Calculated properties

crystal	theory	result
ZrRu2 on AlGaN2(10-10)	r2SCAN meta-GGA	energy per unit interface area 1.13 J/m²
NbCr2 deposited on 4H-SiC(000-1)	r2SCAN meta-GGA	energy per unit interface area 1.82 J/m²
GdB6 deposited on Ga2AsSb(001)	r2SCAN meta-GGA	energy per unit interface area 0.67 J/m²
Gd5Si3 deposited on 3C-SiC(110)	r2SCAN meta-GGA	energy per unit interface area 1.80 J/m²
ScPd on 4H-SiC(000-1)	r2SCAN meta-GGA	energy per unit interface area 1.52 J/m²
Cu–Fe bimetal interface	r2SCAN meta-GGA	specific interface energy σ_int 0.772 J/m²; interfacial work of separation 3.32 J/m²
FeGe deposited on InP(110)	r2SCAN meta-GGA	energy per unit interface area 1.30 J/m²
Y3Ge5 deposited on AlN(000-1)	r2SCAN meta-GGA	energy per unit interface area 1.52 J/m²